With r²SCAN, we obtain for TaRuP [P-62m, No. 189] a volume of 14.1 Å^3/atom.

Calculations on the (112) surface plane of CePdPtGe2 [P4/nmm, No. 129] with r²SCAN yield a work function φ of 3.97 eV.

Calculations on PdAu3Al2 [C2/m] with r²SCAN yield an EFG Vzz (Pd) of -4.47 ×10²¹ V/m², a η of the EFG at Pd of 0.85, a magnitude of the Pd quadrupole coupling constant of 71.3 MHz and a maximum palladium nuclear quadrupole resonance (NQR) frequency of 19.3 MHz.

Calculations on Li2FePd3O8 [R-3m, No. 166] with r²SCAN yield a shortest Li–O bond length of 2.02 Å, a shortest Pd–O bond length of 2.02 Å and a shortest Fe–O bond length of 2.03 Å.